First-principles data

Compound; Space group; System; Functional; Remark; Result; experiment
Ca3Sb2P; P-62m; -; MACE-MPA-0 (machine-learned potential); -; lowest Γ-point phonon frequency excluding acoustic modes (imaginary reported as negative) 57.05 cm-1; -
SrCa(CO3)2; Pmc21; Li on the Sr site (LiSr); r2SCAN with HSE06 band edges; further charges may be stable; "zero-phonon line energy E_ZPL for capture of an electron by the defect with charge 0 4.89 eV; relaxation energy for electron capture in charge state 0 1.45 eV; average phonon energy ⟨ħω⟩ for electron trapping at a defect of charge 0 78 meV; classical barrier for nonradiative electron capture in the 0 charge state 2.04 eV; peak emission energy Eem for electron capture at charge 0 (if radiative) 3.44 eV; 300 K emission peak width (FWHM) for capture of a CBM electron by the 0 charge state 0.83 eV"; -
delafossite AgInO2; R-3m; -; SCAN0; -; "calculated largest gap near EF 2.594 eV; calculated HOMO-LUMO gap 2.594 eV"; band gap = 1.9 eV (α, delafossite)
NiCu5Ga2; P4/mmm; -; r²SCAN; -; "average net Bader charge per Ni atom -0.21 e; average net Bader charge per Cu atom -0.07 e; average net Bader charge per Ga atom 0.29 e"; -
Fr6Se2IBr; P-6m2; +2% biaxial strain in the (0001) plane, other dimensions held; PBEsol; -; "E_strain 2.081 meV per atom; average in-plane stress (σxx + σyy)/2 (tensile > 0) 0.281 GPa"; -
SnGeTe2; P21/m; -; HSE06; -; calculated energy gap 0.4 eV; -
La5AuTe4; I4/m; -; HSE06; -; calculated band gap with SOC 0.00 eV; -
NbCr; Pm-3m; (110) surface, 8.7 Å film; MACE-MPA-0 (machine-learned potential); -; surface energy per unit area 2.1 J m⁻²; -
Fe3Rh; P4/mmm; -; r²SCAN; -; "Vzz(Rh) 2.00 ×10²¹ V/m²; asymmetry parameter of the electric field gradient at Rh 0.00"; -
Rb2CeBr2Cl4; I4/mmm; -; r2SCAN + spin-orbit coupling; -; "spin splitting of the valence band 0.00 meV; linear spin-splitting coefficient for holes 0.00 eV Å; conduction-band spin splitting 0.00 meV; conduction band spin splitting parameter αc 0.00 eV Å"; -
BaTi30Tc28; P4/mmm; -; r²SCAN; -; mean atomic volume 16 Å³ per atom; -
C4H14CoN2O6P2; C2/c; -; HSE06; -; calculated minimum direct energy gap 5.35 eV; -